MnCoB(201) slab (space group Pmma, no. 51)
functional: r2SCAN
vacuum work function: 4.14 eV

aluminum rubidium sulfate (RbAl(SO4)2) (space group P-3, no. 147)
functional: r2SCAN
magnetization M: 0.00 Bohr magnetons per atom

SrBi2O4(100) [C2/m]/MgO(100) [Fm-3m]
functional: r2SCAN+rVV10 with HSE06 band edges
valence band lineup (film measured from the substrate): 0.63 eV
conduction band lineup (film measured from the substrate): -2.53 eV

MgZrRh(100) slab (space group P4/nmm, no. 129), 13.0 Å film
functional: r2SCAN-L
remark: doubtful: it includes the strain energy of another functional's geometry
E_surf: 1.78 J/m2